HSEsol predicts that W₂Ru₂Cu₃Ni in Fmmm has a unit cell volume of 406.1 Å³ and a number of formula units Z of 4.

r2SCAN+SOC gives epsilon-Cu₃Sn in Pmmn a unit cell volume of 112.2 Å³ and a number of formula units Z of 2.

GGA-PBE predicts that tetragonal lead tungstate has a cell volume (Z = 4) of 376.3 Å³.

GFN1-xTB (tight binding) gives SnSi₃CGe₃ in Pmm2 a volume of the unit cell (8 atoms) of 160.5 Å³.

r²SCAN predicts that In₂Ga₂PSb₃ in R3m has a cell volume V (hexagonal axes) of 714.7 Å³ and a number of formula units Z of 3.

r2SCAN+U gives FrGdMo₂O₈ in P-3m1 a unit-cell volume of 268.8 Å³ and a number of formula units Z of 1.

r2SCAN+rVV10 predicts that BiMnSe₂I in C2/m has a conventional cell volume of 547.4 Å³ and a number of formula units Z of 4.

r2SCANh gives Y₄Ta₁₂O₃₅S in Cm a unit cell volume (104 atoms) of 1295 Å³.

LDA gives CoPd₂Al₃ in P-3m1 a unit cell volume (6 atoms) of 77.29 Å³.

HSE06 predicts that ZrCu₂In in Fm-3m has a unit cell volume (Z = 4) of 263.3 Å³.

GGA-PBE gives Na₂MoO₄ (sodium molybdate) in Fd-3m a unit cell volume (Z = 8) of 782.7 Å³.

GGA-PBEsol predicts that Au₂PdIn in P3m1 has a unit cell volume (Z = 1) of 70.36 Å³.

GGA-PBE gives Ce₂CoIn₈ in P4/mmm a conventional cell volume of 267.9 Å³, a number of formula units Z of 1 and a volume per atom of 24.35 Å³.

PET-OMAD-S (machine-learned potential) gives Ca2HgNAs in P4/mmm a volume of the conventional unit cell (5 atoms) of 99.07 Å³.

r2SCAN+rVV10 gives Ba2PdO3 in Immm a conventional cell volume of 207.0 Å³ and a number of atoms in the cell of 12.

PBE+U gives BaCuCrF7 in C2 a unit cell volume of 551.6 Å³ and a number of formula units Z of 4.

r²SCAN gives TiTc₂N₄ in Pnnm a volume of the unit cell of 146.0 Å³ and a number of atoms in the cell of 14.

r²SCAN gives Ni₃Co₂Se₅ in C2 a unit cell volume (20 atoms) of 401.0 Å³.

r²SCAN gives SnP₂O₆ (tin(II) metaphosphate) in C2/c a volume of the unit cell of 1184 Å³ and a number of formula units Z of 8.

rev-vdW-DF2 predicts that (SF₃)(BF₄) (trifluorosulfonium tetrafluoroborate) in P2₁3 has a volume of the unit cell of 692.6 Å³ and a number of atoms in the cell of 36.

SevenNet-l3i5 (machine-learned potential) gives B2 ScCd a unit cell volume (2 atoms) of 44.64 Å³ and a volume per atom of 22.32 Å³.

MS2 gives La₄Cu₆MnS₁₀ in P-1 a unit cell volume (Z = 1) of 400.5 Å³.

r2SCAN+rVV10+SOC predicts that MgSnZn₂Te₄ in I-4 has a volume of the unit cell of 530.7 Å³ and a number of atoms in the cell of 16.

r2SCANh gives Sr16HfGe15O48 in Fm-3m a unit cell volume (Z = 4) of 3539 Å³.